According to r2SCAN, InAlF₄ (indium aluminum fluoride) (Pnma, No. 62) has a net spin moment of 0.0 μB per atom. At the LDA level, a (110) slab of intermetallic Fe₄Co₅ (I4/mmm, No. 139) (slab thickness = 11.9 Å) shows a net spin moment of 2.2 μB per atom.